First-principles data

Formula, Symmetry, experimental value, Theory, Result
Ni₃Sn intermetallic, P6₃/mmc, Ni3Sn (β'): standard entropy = 131.4 J/(mol K) (298 K), r²SCAN, vibrational contribution to the entropy at 50 K 8.4 J/(mol K); vibrational contribution to the entropy at 100 K 36.8 J/(mol K); vibrational contribution to the entropy at 200 K 89.2 J/(mol K); vibrational contribution to the entropy at 298 K 125.6 J/(mol K); vibrational contribution to the entropy at 600 K 192.8 J/(mol K); vibrational contribution to the entropy at 1000 K 243.2 J/(mol K)
TaNbNi₂ intermetallic, P4/mmm, -, PET-OMAD-S (machine-learned potential), wavenumber of the lowest-lying optical phonon at the Brillouin zone centre (negative if imaginary) 115.8 1/cm; average linear CTE at 300 K 11.14 ×10⁻⁶ K⁻¹; average Grüneisen parameter at 300 K 2.341; heat capacity C_p at 300 K 97.08 J/(mol K); absolute entropy at 298.15 K 136.28 J/(mol K)
RbLiS (rubidium lithium sulfide), P4/nmm, -, r²SCAN, heat capacity C_v at 50 K 22.5 J/(mol K); heat capacity C_v at 100 K 43.5 J/(mol K); heat capacity C_v at 200 K 62.4 J/(mol K); heat capacity C_v at 298 K 68.7 J/(mol K); heat capacity C_v at 600 K 73.2 J/(mol K); heat capacity C_v at 1000 K 74.1 J/(mol K)
Fe4Al3, I4/mmm, -, PBEsol+DMFT, linear specific heat coefficient γ 187.53 mJ/(mol K²)